[r²SCAN] Pd4AgGa (Cmmm): reflectance (450 nm) = 51 %, reflectance (550 nm) = 57 %, reflectance (633 nm) = 63 %, reflectance (650 nm) = 64 %
[r²SCAN] La2MgNi3As4 (P-4m2): reflectance (450 nm) = 44 %, reflectance (550 nm) = 46 %, reflectance (633 nm) = 45 %, reflectance (650 nm) = 45 %
[r²SCAN] Zr6Ru7Ga16 (Fm-3m): reflectance (450 nm) = 41 %, reflectance (550 nm) = 56 %, reflectance (633 nm) = 58 %, reflectance (650 nm) = 58 %
[r²SCAN] ZrTaZn6 (P4/mmm): reflectance (450 nm) = 42 %, reflectance (550 nm) = 39 %, reflectance (633 nm) = 45 %, reflectance (650 nm) = 46 %